UH4C8O6 (P-1) was studied in r2SCAN+rVV10, where its isochoric heat capacity (50 K) equals 49 J/(mol K), its isochoric heat capacity (100 K) equals 101 J/(mol K), its isochoric heat capacity (200 K) equals 169 J/(mol K), its isochoric heat capacity (298 K) equals 220 J/(mol K), its isochoric heat capacity (600 K) equals 334 J/(mol K) and its isochoric heat capacity (1000 K) equals 399 J/(mol K).

2H delafossite silver indium oxide (AgInO2) was studied in DFT (r2SCAN), where its isochoric heat capacity (50 K) equals 23.6 J/(mol K), its isochoric heat capacity (100 K) equals 42.4 J/(mol K), its isochoric heat capacity (200 K) equals 68.8 J/(mol K), its isochoric heat capacity (298 K) equals 82.0 J/(mol K), its isochoric heat capacity (600 K) equals 94.4 J/(mol K) and its isochoric heat capacity (1000 K) equals 98.0 J/(mol K).

BiMg2O4 (Fd-3m) was studied in DFT (r2SCAN), where its isochoric heat capacity (50 K) equals 18.9 J/(mol K), its isochoric heat capacity (100 K) equals 51.1 J/(mol K), its isochoric heat capacity (200 K) equals 111.3 J/(mol K), its isochoric heat capacity (298 K) equals 139.3 J/(mol K), its isochoric heat capacity (600 K) equals 164.5 J/(mol K) and its isochoric heat capacity (1000 K) equals 170.8 J/(mol K).

Within r2SCAN+rVV10, Cd(C2H6OS)2(SCN)2 (P-1) is found to have an isochoric heat capacity (50 K) of 103 J/(mol K), an isochoric heat capacity (100 K) of 186 J/(mol K), an isochoric heat capacity (200 K) of 275 J/(mol K), an isochoric heat capacity (298 K) of 335 J/(mol K), an isochoric heat capacity (600 K) of 456 J/(mol K) and an isochoric heat capacity (1000 K) of 540 J/(mol K).

BaLu2O4 (Cmcm) was studied in DFT (r2SCAN), where its isochoric heat capacity (50 K) equals 33.6 J/(mol K), its isochoric heat capacity (100 K) equals 74.2 J/(mol K), its isochoric heat capacity (200 K) equals 126.0 J/(mol K), its isochoric heat capacity (298 K) equals 147.7 J/(mol K), its isochoric heat capacity (600 K) equals 167.3 J/(mol K) and its isochoric heat capacity (1000 K) equals 171.5 J/(mol K).

Ca5(PO4)3F (P63/m) was studied in DFT (r2SCAN), where its isochoric heat capacity (50 K) equals 57 J/(mol K), its isochoric heat capacity (100 K) equals 164 J/(mol K), its isochoric heat capacity (200 K) equals 294 J/(mol K), its isochoric heat capacity (298 K) equals 368 J/(mol K), its isochoric heat capacity (600 K) equals 464 J/(mol K) and its isochoric heat capacity (1000 K) equals 500 J/(mol K). Experiment gives Ca5(PO4)3F (P63/m) a heat capacity of 751.9 J/(mol K) for Ca10(PO4)6F2 (apatite, 298.15 K).

Within r2SCAN+U, AgNiFeF6 (P-31c) is found to have an isochoric heat capacity (50 K) of 46.8 J/(mol K), an isochoric heat capacity (100 K) of 99.0 J/(mol K), an isochoric heat capacity (200 K) of 163.8 J/(mol K), an isochoric heat capacity (298 K) of 191.7 J/(mol K), an isochoric heat capacity (600 K) of 215.1 J/(mol K) and an isochoric heat capacity (1000 K) of 221.4 J/(mol K).

Cs3(HSeO4)(SeO4) (P2_1/m) was studied in DFT (r2SCAN), where its isochoric heat capacity (50 K) equals 113 J/(mol K), its isochoric heat capacity (100 K) equals 167 J/(mol K), its isochoric heat capacity (200 K) equals 223 J/(mol K), its isochoric heat capacity (298 K) equals 258 J/(mol K), its isochoric heat capacity (600 K) equals 309 J/(mol K) and its isochoric heat capacity (1000 K) equals 330 J/(mol K).

Within r2SCAN+U, Ca2Mo3O8 (P6_3mc) is found to have an isochoric heat capacity (50 K) of 32 J/(mol K), an isochoric heat capacity (100 K) of 94 J/(mol K), an isochoric heat capacity (200 K) of 194 J/(mol K), an isochoric heat capacity (298 K) of 248 J/(mol K), an isochoric heat capacity (600 K) of 302 J/(mol K) and an isochoric heat capacity (1000 K) of 316 J/(mol K).

Within DFT (r2SCAN), Ra2PbO4 (I4/mmm) is found to have an isochoric heat capacity (50 K) of 54.6 J/(mol K), an isochoric heat capacity (100 K) of 98.7 J/(mol K), an isochoric heat capacity (200 K) of 139.3 J/(mol K), an isochoric heat capacity (298 K) of 155.4 J/(mol K), an isochoric heat capacity (600 K) of 169.4 J/(mol K) and an isochoric heat capacity (1000 K) of 172.2 J/(mol K).

europium(II) thiocyanate (Eu(SCN)2) (C2/c) was studied in DFT (r2SCAN), where its isochoric heat capacity (50 K) equals 43.4 J/(mol K), its isochoric heat capacity (100 K) equals 80.5 J/(mol K), its isochoric heat capacity (200 K) equals 114.1 J/(mol K), its isochoric heat capacity (298 K) equals 130.9 J/(mol K), its isochoric heat capacity (600 K) equals 151.9 J/(mol K) and its isochoric heat capacity (1000 K) equals 163.1 J/(mol K).

Within r2SCAN+U, Ba2CrWO6 (I4/mmm) is found to have an isochoric heat capacity (50 K) of 47 J/(mol K), an isochoric heat capacity (100 K) of 104 J/(mol K), an isochoric heat capacity (200 K) of 170 J/(mol K), an isochoric heat capacity (298 K) of 203 J/(mol K), an isochoric heat capacity (600 K) of 235 J/(mol K) and an isochoric heat capacity (1000 K) of 244 J/(mol K).

Rb2NaMnO4 (P2_1/m) was studied in r2SCAN+U, where its isochoric heat capacity (50 K) equals 54.4 J/(mol K), its isochoric heat capacity (100 K) equals 100.8 J/(mol K), its isochoric heat capacity (200 K) equals 144.0 J/(mol K), its isochoric heat capacity (298 K) equals 164.0 J/(mol K), its isochoric heat capacity (600 K) equals 187.2 J/(mol K) and its isochoric heat capacity (1000 K) equals 195.2 J/(mol K).

AuInSe2 (I-42m) was studied in r2SCAN+rVV10, where its isochoric heat capacity (50 K) equals 46.8 J/(mol K), its isochoric heat capacity (100 K) equals 74.4 J/(mol K), its isochoric heat capacity (200 K) equals 91.6 J/(mol K), its isochoric heat capacity (298 K) equals 96.0 J/(mol K), its isochoric heat capacity (600 K) equals 98.8 J/(mol K) and its isochoric heat capacity (1000 K) equals 99.6 J/(mol K).

Within r2SCAN+U, double perovskite Ca2FeOsO6 (P21/c) is found to have an isochoric heat capacity (50 K) of 23 J/(mol K), an isochoric heat capacity (100 K) of 79 J/(mol K), an isochoric heat capacity (200 K) of 158 J/(mol K), an isochoric heat capacity (298 K) of 196 J/(mol K), an isochoric heat capacity (600 K) of 233 J/(mol K) and an isochoric heat capacity (1000 K) of 243 J/(mol K).

Mn5GaSe8 (F-43m) was studied in DFT (r2SCAN), where its isochoric heat capacity (50 K) equals 123 J/(mol K), its isochoric heat capacity (100 K) equals 244 J/(mol K), its isochoric heat capacity (200 K) equals 315 J/(mol K), its isochoric heat capacity (298 K) equals 333 J/(mol K), its isochoric heat capacity (600 K) equals 346 J/(mol K) and its isochoric heat capacity (1000 K) equals 347 J/(mol K).

SrZrWO6 (P-31c) was studied in DFT (r2SCAN), where its isochoric heat capacity (50 K) equals 36.9 J/(mol K), its isochoric heat capacity (100 K) equals 78.3 J/(mol K), its isochoric heat capacity (200 K) equals 136.8 J/(mol K), its isochoric heat capacity (298 K) equals 171.0 J/(mol K), its isochoric heat capacity (600 K) equals 207.9 J/(mol K) and its isochoric heat capacity (1000 K) equals 217.8 J/(mol K).

Bi2NiGaO6 (R3) was studied in r2SCAN+U, where its isochoric heat capacity (50 K) equals 39 J/(mol K), its isochoric heat capacity (100 K) equals 93 J/(mol K), its isochoric heat capacity (200 K) equals 171 J/(mol K), its isochoric heat capacity (298 K) equals 206 J/(mol K), its isochoric heat capacity (600 K) equals 237 J/(mol K) and its isochoric heat capacity (1000 K) equals 245 J/(mol K).

Within r2SCAN+rVV10, stibioclaudetite (SbAsO3) is found to have an isochoric heat capacity (50 K) of 24.5 J/(mol K), an isochoric heat capacity (100 K) of 48.5 J/(mol K), an isochoric heat capacity (200 K) of 79.5 J/(mol K), an isochoric heat capacity (298 K) of 97.0 J/(mol K), an isochoric heat capacity (600 K) of 116.0 J/(mol K) and an isochoric heat capacity (1000 K) of 121.5 J/(mol K).

Within r2SCAN+rVV10, Mn2HfTe4 (C2/m) is found to have an isochoric heat capacity (50 K) of 84.7 J/(mol K), an isochoric heat capacity (100 K) of 140.0 J/(mol K), an isochoric heat capacity (200 K) of 164.5 J/(mol K), an isochoric heat capacity (298 K) of 170.1 J/(mol K), an isochoric heat capacity (600 K) of 173.6 J/(mol K) and an isochoric heat capacity (1000 K) of 174.3 J/(mol K).

α-NaFeO2-type SrHfN2 (R-3m) was studied in DFT (r2SCAN), where its isochoric heat capacity (50 K) equals 17.2 J/(mol K), its isochoric heat capacity (100 K) equals 40.4 J/(mol K), its isochoric heat capacity (200 K) equals 68.8 J/(mol K), its isochoric heat capacity (298 K) equals 82.4 J/(mol K), its isochoric heat capacity (600 K) equals 94.8 J/(mol K) and its isochoric heat capacity (1000 K) equals 98.0 J/(mol K).

Fe3(BO3)F3 (P63/m) was studied in r2SCAN+U, where its isochoric heat capacity (50 K) equals 27 J/(mol K), its isochoric heat capacity (100 K) equals 83 J/(mol K), its isochoric heat capacity (200 K) equals 155 J/(mol K), its isochoric heat capacity (298 K) equals 188 J/(mol K), its isochoric heat capacity (600 K) equals 227 J/(mol K) and its isochoric heat capacity (1000 K) equals 240 J/(mol K).

Within DFT (r2SCAN), calcium metaniobate (CaNb2O6) (Pbcn) is found to have an isochoric heat capacity (50 K) of 21.6 J/(mol K), an isochoric heat capacity (100 K) of 69.3 J/(mol K), an isochoric heat capacity (200 K) of 135.0 J/(mol K), an isochoric heat capacity (298 K) of 169.2 J/(mol K), an isochoric heat capacity (600 K) of 206.1 J/(mol K) and an isochoric heat capacity (1000 K) of 217.8 J/(mol K). Measurements on it find a heat capacity of 171.8 J/(mol K) (298.15 K).

Within r2SCAN+rVV10, Si2Se (Cmcm) is found to have an isochoric heat capacity (50 K) of 16.2 J/(mol K), an isochoric heat capacity (100 K) of 32.1 J/(mol K), an isochoric heat capacity (200 K) of 53.1 J/(mol K), an isochoric heat capacity (298 K) of 62.7 J/(mol K), an isochoric heat capacity (600 K) of 71.4 J/(mol K) and an isochoric heat capacity (1000 K) of 73.5 J/(mol K).